Computed values

Hf2Si (P-62m) | r²SCAN | abs. cross section per particle volume (small sphere in water, 400–700 nm) 16 μm²/μm³ | abs. cross section per particle volume (small sphere in water, 700–1350 nm) 3.5 μm²/μm³
tetragonal NiFe₂MnN (P4/mmm) | r²SCAN | abs. cross section per particle volume (small sphere in water, 400–700 nm) 13 μm²/μm³ | abs. cross section per particle volume (small sphere in water, 700–1350 nm) 6.6 μm²/μm³
tetragonal Ga₂CuPt₆ (P4₂/mnm) | r²SCAN | abs. cross section per particle volume (small sphere in water, 400–700 nm) 17 μm²/μm³ | abs. cross section per particle volume (small sphere in water, 700–1350 nm) 4.0 μm²/μm³
Sc2Fe3Ir (P63/mmc) | r²SCAN | abs. cross section per particle volume (small sphere in water, 400–700 nm) 14 μm²/μm³ | abs. cross section per particle volume (small sphere in water, 700–1350 nm) 3.8 μm²/μm³
hexagonal SnLa₃N (P6₃/mmc) | r2SCAN+rVV10 | abs. cross section per particle volume (small sphere in water, 400–700 nm) 17 μm²/μm³ | abs. cross section per particle volume (small sphere in water, 700–1350 nm) 7.5 μm²/μm³
monoclinic ScY₅Se₆ (C2/m) | r²SCAN | abs. cross section per particle volume (small sphere in water, 400–700 nm) 53 μm²/μm³ | abs. cross section per particle volume (small sphere in water, 700–1350 nm) 5.6 μm²/μm³
tetragonal Zn₃MgSr (P4₂/mmc) | r²SCAN | abs. cross section per particle volume (small sphere in water, 400–700 nm) 24 μm²/μm³ | abs. cross section per particle volume (small sphere in water, 700–1350 nm) 3.5 μm²/μm³
orthorhombic Co₂Pr₂SiC (Immm) | r²SCAN | abs. cross section per particle volume (small sphere in water, 400–700 nm) 20 μm²/μm³ | abs. cross section per particle volume (small sphere in water, 700–1350 nm) 4.8 μm²/μm³
CaPtCuGa2 (I-4m2) | r²SCAN | abs. cross section per particle volume (small sphere in water, 400–700 nm) 36 μm²/μm³ | abs. cross section per particle volume (small sphere in water, 700–1350 nm) 3.5 μm²/μm³
tetragonal Ga₄MgSr₂Ge₃ (P4̄m2) | r²SCAN | abs. cross section per particle volume (small sphere in water, 400–700 nm) 13 μm²/μm³ | abs. cross section per particle volume (small sphere in water, 700–1350 nm) 4.9 μm²/μm³
orthorhombic In₆MgCa₅ (Immm) | r²SCAN | abs. cross section per particle volume (small sphere in water, 400–700 nm) 22 μm²/μm³ | abs. cross section per particle volume (small sphere in water, 700–1350 nm) 4.3 μm²/μm³
tetragonal Al₈Ni₄Y (I4/mmm) | r²SCAN | abs. cross section per particle volume (small sphere in water, 400–700 nm) 13 μm²/μm³ | abs. cross section per particle volume (small sphere in water, 700–1350 nm) 5.6 μm²/μm³
tetragonal InAg₆Mg (P4/mmm) | r²SCAN | abs. cross section per particle volume (small sphere in water, 400–700 nm) 22 μm²/μm³ | abs. cross section per particle volume (small sphere in water, 700–1350 nm) 1.2 μm²/μm³
tetragonal ordered Mg₀.₈Zn₀.₂Ga (P4/mmm) | r²SCAN | abs. cross section per particle volume (small sphere in water, 400–700 nm) 9.1 μm²/μm³ | abs. cross section per particle volume (small sphere in water, 700–1350 nm) 0.51 μm²/μm³
IrSn4 (I41/acd) | r²SCAN | abs. cross section per particle volume (small sphere in water, 400–700 nm) 10 μm²/μm³ | abs. cross section per particle volume (small sphere in water, 700–1350 nm) 4.1 μm²/μm³
tetragonal Pt₃NiLa₂Si₄ (P4̄m2) | r²SCAN | abs. cross section per particle volume (small sphere in water, 400–700 nm) 19 μm²/μm³ | abs. cross section per particle volume (small sphere in water, 700–1350 nm) 7.7 μm²/μm³
tetragonal Sn₄GaPd₃Sr₂ (P4̄m2) | r²SCAN | abs. cross section per particle volume (small sphere in water, 400–700 nm) 26 μm²/μm³ | abs. cross section per particle volume (small sphere in water, 700–1350 nm) 5.9 μm²/μm³
hexagonal Pd₄V₃ (P6/mmm) | r²SCAN | abs. cross section per particle volume (small sphere in water, 400–700 nm) 11 μm²/μm³ | abs. cross section per particle volume (small sphere in water, 700–1350 nm) 3.6 μm²/μm³
tetragonal RuCo₂HfB (P4/mmm) | r²SCAN | abs. cross section per particle volume (small sphere in water, 400–700 nm) 8.8 μm²/μm³ | abs. cross section per particle volume (small sphere in water, 700–1350 nm) 3.6 μm²/μm³
rhombohedral ZnPt₂PdSc₄ (R3̄m) | r²SCAN | abs. cross section per particle volume (small sphere in water, 400–700 nm) 27 μm²/μm³ | abs. cross section per particle volume (small sphere in water, 700–1350 nm) 7.3 μm²/μm³
tetragonal Ir₃Rh (I4/mmm) | r²SCAN | abs. cross section per particle volume (small sphere in water, 400–700 nm) 6.6 μm²/μm³ | abs. cross section per particle volume (small sphere in water, 700–1350 nm) 1.8 μm²/μm³
Ba2MgIn2 (C2/m) | r²SCAN | abs. cross section per particle volume (small sphere in water, 400–700 nm) 20 μm²/μm³ | abs. cross section per particle volume (small sphere in water, 700–1350 nm) 7.7 μm²/μm³
Sc3RhAl3Sn2 (P-62m) | r²SCAN | abs. cross section per particle volume (small sphere in water, 400–700 nm) 11 μm²/μm³ | abs. cross section per particle volume (small sphere in water, 700–1350 nm) 4.1 μm²/μm³
Ca5Mg6 (C2/m) | r²SCAN | abs. cross section per particle volume (small sphere in water, 400–700 nm) 33 μm²/μm³ | abs. cross section per particle volume (small sphere in water, 700–1350 nm) 3.7 μm²/μm³
Ba2Rh3IrGe4 (P-4m2) | r²SCAN | abs. cross section per particle volume (small sphere in water, 400–700 nm) 17 μm²/μm³ | abs. cross section per particle volume (small sphere in water, 700–1350 nm) 5.7 μm²/μm³
tetragonal Hf₄ScN₄ (I4/m) | r²SCAN | abs. cross section per particle volume (small sphere in water, 400–700 nm) 23 μm²/μm³ | abs. cross section per particle volume (small sphere in water, 700–1350 nm) 5.5 μm²/μm³
BaHg2 (P6/mmm) | r²SCAN | abs. cross section per particle volume (small sphere in water, 400–700 nm) 28 μm²/μm³ | abs. cross section per particle volume (small sphere in water, 700–1350 nm) 7.0 μm²/μm³